Calculated properties

r2SCAN+rVV10 with HSE06 band edges gives a film of Ni (111) (Fm-3m) on CdSe (10-10) (P6_3mc) (remark: this method failed a lab check: a barrier's change between two metals on one substrate) a Schottky barrier Φn of 0.03 eV and a Schottky barrier Φp of 1.43 eV.
r2SCAN+rVV10 with HSE06 band edges predicts that a film of Ta (110) (Im-3m) on SrS2 (001) (I4/mcm) (remark: this method failed a lab check: a barrier's change between two metals on one substrate) has a Schottky barrier Φn of 1.03 eV and a Schottky barrier Φp of 1.34 eV.
r²SCAN predicts that Al substituting for Si at the CoSi2(001)/Si(001) interface with a half monolayer of Co (1.69×10¹⁴ per cm²) (remark: an idealized interface; this method failed its lab check) has a Schottky barrier height for electrons of 0.62 eV and a valence-band Schottky barrier of 0.16 eV.
r2SCAN+rVV10 with HSE06 band edges gives a film of TiAl (110) (P4/mmm) on Al2O3 (100) (C2/m) (remark: this method failed a lab check: a barrier's change between two metals on one substrate) a Schottky barrier Φn of 1.63 eV and a Schottky barrier Φp of 5.01 eV.